| Compound | Symmetry | Functional | Result |
|---|---|---|---|
| Ti3MgN | Pm-3m, #221 | PET-OMat-S (machine-learned potential) | unit-cell volume (5 atoms) 73.83 Å³; volume per atom 14.77 Å³ |
| WTiLi2O6 | R3, #146 | PBE | unit cell volume (hexagonal axes) 327.4 Å³; number of atoms in the cell 30 |